Calculated properties

Within r2SCAN meta-GGA, Ba₂Pd₆SiB [R-3m, no. 166] is found to have an interband ε2 (3 eV) of 10 and an interband ε2 (5 eV) of 5.9.
Sc₃PdS [Cmcm, no. 63] was studied in r2SCAN meta-GGA, where its states at the Fermi level per eV per atom of its element (Sc 3d) equals 0.85, its states at the Fermi level per eV per atom of its element (Pd 4d) equals 0.10 and its states at the Fermi level per eV per atom of its element (S 3p) equals 0.031.
BiGa₂Al(BO₃)₄ [C2, no. 5] was studied in r2SCAN meta-GGA, where its electron Frohlich coupling equals 3.22, its electron polaron binding equals 213 meV, its electron polaron mass equals 2.1 m_e, its hole Frohlich coupling equals 4.31, its hole polaron binding equals 290 meV and its hole polaron mass equals 5.3 m_e.
Within r2SCAN meta-GGA, ScGa(BO3)2 [R-3] is found to have a bulk modulus of 194 GPa.
the (100) NiPdGe surface [P4/nmm, no. 129] (NiPdGe termination above NiPdGe) was studied in r2SCAN meta-GGA, where its surface energy equals 1.65 J/m2.
Within r2SCAN meta-GGA, Ta₅Ru₆Ga [Immm, no. 71] is found to have a mean Bader basin volume (Ta) of 13.3 Å³, a mean Bader basin volume (Ru) of 17.6 Å³ and a mean Bader basin volume (Ga) of 11.8 Å³.
Y₆GaSe₅ [C2/m, no. 12] was studied in r2SCAN meta-GGA, where its permittivity at 633 nm (ε1) equals 1.2 and its permittivity at 633 nm (ε2) equals 6.6.
Within r2SCAN+U+rVV10, Rb₃W₂Cl₉ [P6₃/mmc, no. 194] is found to have a mean electron mass of 4.50 m_e.
ordered Cd₀.₅Zn₀.₅SnO₃ [R3, no. 146] was studied in r2SCAN meta-GGA, where its net moment equals 0.00 μB/atom.
Within r2SCAN+SOC, holes in Bi3InSe6 [R3m] (remark: The undoped crystal's own electrons and holes change the coefficient by 10 μV/K or more up to 10¹⁸ per cm³ at 300 K, up to 10¹⁹ at 600 K and up to 10²⁰ at 900 K, and the second set's often at heavier doping and lower temperature too. Those values, of which some even have their sign reversed, hang on the gap, and on giving electrons and holes the same relaxation time. r2SCAN usually makes a gap too narrow. HSE06 gives these bands a gap of 0.29 eV) is found to have a highest power factor over relaxation time (300 K) of 6.8 ×10¹⁰ W/(m K² s) and a highest power factor over relaxation time (600 K) of 16 ×10¹⁰ W/(m K² s).
Within r2SCAN+SOC, LiBH₃ [C2/m, no. 12] is found to have a r2SCAN gap with the coupling of 5.54 eV.
A Mg vacancy (VMg) in low clinoenstatite magnesium metasilicate (site 4e at 0.24 0.01 0.46) was studied in HSE06 hybrid DFT, where its emission width at 300 K (electron capture at charge -1) equals 0.86 eV.
Within Boltzmann equation in PET-MAD, on a structure that the potential relaxed and DFT didn't, Bi2MgO6 [P42/mnm] (temperature: 300, grain: 50) is found to have a mean lattice thermal conductivity in grains of 50 nm at 300 K by the Boltzmann equation in a learned potential of 5.79 W/(m K).
SrPdGa₂ [R-3m, no. 166] was studied in r2SCAN meta-GGA, where its permittivity at 633 nm (ε1) equals -5.0 and its permittivity at 633 nm (ε2) equals 5.2.
CdHg3ZnTe5 [R3m] was studied in DFT (PBEsol), where its lowest optical phonon at the zone centre (negative if imaginary) equals 17.37 cm⁻¹.
Within r2SCAN meta-GGA, SrHfTaIr₂ [I-4m2, no. 119] is found to have an interband ε2 (0.5 eV) of 55, an interband ε2 (0.75 eV) of 44, an interband ε2 (1 eV) of 22, an interband ε2 (1.25 eV) of 15, an interband ε2 (1.5 eV) of 13 and an interband ε2 (2 eV) of 14.
Within r2SCAN meta-GGA, Li₂VO₂(PO₄) [Pna2₁, no. 33] (remark: signs depend on the cell's orientation) is found to have a second-harmonic coefficient (d32) of -3.27 pm/V, a second-harmonic coefficient (d31) of 2.05 pm/V and a second-harmonic coefficient (d33) of 0.32 pm/V.
Within r2SCAN meta-GGA, Ag₄Zn₃Ga [P4/mmm, no. 123] is found to have an electrons per atom (filled shells, Ga 4p) of 2.5 and a band centre from the Fermi level (filled shells, Ga 4p) of -3.77 eV.
Ni₇Cu₄Si [Pmmm, no. 47] was studied in r2SCAN meta-GGA, where its density equals 8.94 g/cm³, its energy above competing phases equals 37 meV/atom, its cohesive energy equals 4.51 eV/atom and its states at Fermi level equals 0.61 per eV per atom.
Within r2SCAN meta-GGA, the (0001) surface of HoOF [R-3m] (remark: 4f levels left out) is found to have a surface ionization energy of 6.78 eV.
Within DFT (PBEsol), SrZrSeO₆ [P312, no. 149] is found to have a hole mass (harmonic mean over directions) of 4.827 m_e.
PdZn₃ [Pmmn, no. 59] was studied in r2SCAN meta-GGA, where its interband ε2 (0.5 eV) equals 48, its interband ε2 (0.75 eV) equals 24, its interband ε2 (1 eV) equals 22, its interband ε2 (1.25 eV) equals 22, its interband ε2 (1.5 eV) equals 22 and its interband ε2 (2 eV) equals 11.
CuAgGa₂Po₂Se₂ [C2, no. 5] was studied in r2SCAN+rVV10, where its nearest neighbours (Cu–Se) equals 2.42 Å, its nearest neighbours (Ga–Se) equals 2.46 Å, its nearest neighbours (Ag–Se) equals 2.60 Å and its nearest neighbours (Cu–Po) equals 2.68 Å.
Tl₃LaSm₂S₆ [C2/m, no. 12] was studied in r2SCAN+rVV10 shifted to the HSE06 gap, where its refractive index at long wavelengths equals 2.56, its electronic permittivity equals 6.53, its refractive index at 589 nm equals 2.73, its birefringence at long wavelengths equals 0.031, its birefringence at 589 nm equals 0.041 and its onset of direct absorption at 1 per μm equals 3.18 eV.